Computed values

Formula; Space group; Theory; Unit-cell volume [Å³]; Number of formula units Z; Volume per atom [Å³]
CsRbTe; P-62m; DFT-PBEsol; 423.2; 3; 47.02